Formula & Space group & Functional & Result \\
\hline
β-molybdenum disilicide & P6_222 & r2SCAN+SOC & calculated occupied-unoccupied gap 0.153 eV \\
magnesium cobalt niobium oxide (Mg30CoNbO32) & P4/mmm & r2SCAN+U & magnitude of the Nb quadrupole coupling constant 69.2 MHz; highest pure quadrupole resonance frequency of niobium 11.5 MHz \\